Computed values

[PET-MAD-S 1.6 (machine-learned potential)] Al3 As3 Ga2 P2 in Imm2: conventional cell volume = 437.2 Å³, number of formula units Z = 2, volume per atom = 21.86 Å³
[SevenNet-l3i5 (machine-learned potential)] C1 Ho2 O2 P2 in C2/m: conventional cell volume (Z = 2) = 255.8 Å³
[r²SCAN] palmierite-type Sr3V2O8: conventional cell volume (hexagonal axes, 39 atoms) = 548.3 Å³
[r²SCAN] Li4RhSnO6 in C2: conventional cell volume = 228.2 Å³, number of atoms in the cell = 24
[CHGNet 0.3.0 (machine-learned potential)] YCrO3 in Pnma (remark: not the ground state): conventional cell volume (20 atoms) = 229.5 Å³
[optB88-vdW] c-BP: conventional cell volume = 93.76 Å³, number of formula units Z = 4
[HSE] Dy2 Ge2 O7 in C2/m: conventional cell volume = 310.0 Å³, number of atoms in the cell = 22
[r²SCAN+D3(BJ)-ATM+SOC] Br1 H1 Te1 Zr1 in R3m: conventional cell volume (hexagonal axes) = 255.6 Å³, number of formula units Z = 3
[PET-OMAD-S+D3(BJ) (machine-learned potential)] Mg2CdSe3 in Cc: conventional cell volume = 621.8 Å³, number of formula units Z = 4
[HSE] monoclinic BaBiO3 in C2/m: conventional cell volume = 328.7 Å³, number of formula units Z = 4, volume per atom = 16.43 Å³
[GGA-PBE] ordered LiAl0.5In0.5Se2 in I-4: conventional cell volume (16 atoms) = 407.5 Å³
[r²SCAN] Co4 Fe1 Ga2 Mn1 in P4/mmm: conventional cell volume = 91.65 Å³, number of formula units Z = 1
[GGA-PBE] As1 Ba1 Ca1 H1 in P-6m2: conventional cell volume (Z = 1) = 101.8 Å³
[r²SCAN+rVV10] H29 I2 Na5 O24 in P-1: conventional cell volume = 564.6 Å³, number of atoms in the cell = 60
[r²SCAN] Cs3 N2 Pr1 in P-421m: conventional cell volume = 1438 Å³, number of atoms in the cell = 24
[PET-MAD-S 1.6 (machine-learned potential)] Cd1 N2 Rb1 Y1 in P222: conventional cell volume = 246.6 Å³, number of atoms in the cell = 10, volume per atom = 24.66 Å³